Within DFT (PBEsol), Ni in Fm-3m is found to have a volume of the conventional unit cell of 41.53 Å³ and a number of atoms in the cell of 4.
Within r²SCAN+rVV10, α-CoSn3 is found to have a conventional cell volume (Z = 8) of 659.2 Å³.
Within r2SCAN meta-GGA, CaRuRhAs2 in I-4m2 is found to have a volume of the unit cell (Z = 2) of 186.1 Å³.
tetragonal ordered Cd0.8Mg0.2Se in I-4m2 was studied in DFT (PBEsol), where its conventional cell volume equals 554.3 Å³, its number of atoms in the cell equals 20 and its volume per atom equals 27.72 Å³.
monoclinic Ge1 Li2 Pb1 S1 Se1 Te2 in Cm was studied in MACE-MPA-0 (machine-learned potential), where its unit cell volume equals 440.9 Å³ and its number of atoms in the cell equals 16.
orthorhombic LiNiPO4 (lithium nickel phosphate) in Pnma was studied in BLYP, where its unit-cell volume equals 291.8 Å³, its number of atoms in the cell equals 28 and its volume per atom equals 10.42 Å³.
Within r2SCAN meta-GGA, tetragonal Ca2YPt4Ga3 intermetallic in P-4m2 is found to have a unit cell volume (10 atoms) of 201.0 Å³ and a volume per atom of 20.10 Å³.
Within DFT (PBE), hexagonal HfN (hafnium nitride) in P63/mmc is found to have a unit-cell volume of 46.29 Å³ and a number of atoms in the cell of 4.
tetragonal H2 Se1 Sr2 in I4/mmm was studied in r2SCAN meta-GGA, where its cell volume V (10 atoms) equals 202.6 Å³.
Within r²SCAN+rVV10, monoclinic tungsten nickel phosphide WNi3P4 in P21/m is found to have a unit cell volume of 205.0 Å³ and a number of atoms in the cell of 16.
trigonal C1 Mo1 N5 Nb5 in P3m1 was studied in PET-OMat-S (machine-learned potential), where its conventional cell volume (12 atoms) equals 132.7 Å³.
tetragonal ordered Hf0.5Zr0.5N in P4/mmm was studied in revPBE, where its unit-cell volume (4 atoms) equals 48.13 Å³.
triclinic Ge1 Si11 in P1 was studied in RPBE, where its cell volume V (Z = 1) equals 252.5 Å³ and its volume per atom equals 21.04 Å³.
trigonal Cd2 S1 Te1 in P3m1 was studied in DFT (PBEsol), where its unit cell volume equals 116.8 Å³, its number of formula units Z equals 1 and its volume per atom equals 29.21 Å³.
Within EAM (force field), W3Ag in Pm-3m is found to have a conventional cell volume of 70.40 Å³ and a number of atoms in the cell of 4.
CaCuSb in P4/nmm was studied in DFT-LDA, where its conventional cell volume equals 128.3 Å³, its number of atoms in the cell equals 6 and its volume per atom equals 21.38 Å³.
Within DFT (PBEsol), Sr2IrO4 in I4/mmm is found to have a volume of the conventional unit cell of 190.3 Å³ and a number of formula units Z of 2.
Within r²SCAN+rVV10, hexagonal vanadium molybdenum selenide VMo3Se8 in P-6m2 is found to have a unit cell volume of 247.9 Å³ and a number of atoms in the cell of 12.
Ag5CuSn2 in Pmm2 was studied in DFT-LDA, where its volume of the unit cell (8 atoms) equals 136.0 Å³ and its volume per atom equals 17.01 Å³.
orthorhombic potassium lithium titanium selenide K2Li2TiSe4 in C222 was studied in MS-PBEl, where its unit cell volume (18 atoms) equals 519.3 Å³ and its volume per atom equals 28.85 Å³.
orthorhombic Al3 As2 P1 in Imm2 was studied in DFT (PBEsol), where its unit-cell volume equals 265.3 Å³, its number of formula units Z equals 2 and its volume per atom equals 22.11 Å³.
Within SevenNet-l3i5 (machine-learned potential), trigonal C2 Mo2 N1 Ta1 in P-3m1 is found to have a unit cell volume (Z = 1) of 64.74 Å³.
layered perovskite distrontium ruthenate was studied in rVV10, where its volume of the conventional unit cell (Z = 2) equals 197.0 Å³ and its volume per atom equals 14.07 Å³.
Within DFT (PBE), tetragonal mercury uranium selenide HgUSe in I4/mmm is found to have a unit cell volume of 292.0 Å³ and a number of formula units Z of 4.
Within r2SCAN meta-GGA, cubic Ca3ScAu4 intermetallic in Im-3m is found to have a unit cell volume of 352.5 Å³ and a number of formula units Z of 2.
orthorhombic Al2 Cu1 N4 P1 in Pmc21 was studied in r2SCAN meta-GGA, where its unit cell volume (Z = 4) equals 319.7 Å³.
tetragonal hafnium zirconium titanium oxide HfZr2TiO8 in I-42m was studied in MACE-MPA-0 (machine-learned potential), where its cell volume V (24 atoms) equals 273.4 Å³.
Within r2SCAN meta-GGA, USiSe in I4/mmm is found to have a conventional cell volume of 260.9 Å³, a number of atoms in the cell of 12 and a volume per atom of 21.74 Å³.
rhombohedral I2 S1 Sr2 in R-3m was studied in rVV10, where its unit-cell volume (hexagonal axes) equals 552.8 Å³, its number of atoms in the cell equals 15 and its volume per atom equals 36.85 Å³.
monoclinic C4H10F4GeS2 in P21/c was studied in rVV10, where its cell volume equals 844.9 Å³ and its number of atoms in the cell equals 84.
triclinic aluminum tungsten oxide AlWO5 in P-1 was studied in r²SCAN+rVV10, where its unit-cell volume (Z = 8) equals 588.6 Å³.
Within MACE-MPA-0 (machine-learned potential), orthorhombic Ge5 Pd2 Si1 Sr2 in Amm2 is found to have a cell volume of 418.1 Å³, a number of formula units Z of 2 and a volume per atom of 20.91 Å³.